Computed values

crystal; space group; method; average volume per atom [Å³/atom]
Na2TaNbO6; R-3; DFT (r2SCAN); 12.8
ZrSnN2; R3m; DFT (r2SCAN); 16.5